1. KRbH₂Cl₄ [I422]: HSE06 calculated bandgap 6.77 eV
2. CaPd6Ag6 [Immm]: r2SCAN interband contribution to ε2 at 3 eV 10, interband contribution to ε2 at 5 eV 4.5
3. Mn₂Ba₃O₈ [R-3m]: r2SCAN+U formation energy from the elements -2.46 eV per atom
4. Co₃OF₅ [Amm2]: r2SCAN+U electron effective mass m* 21.00 mₑ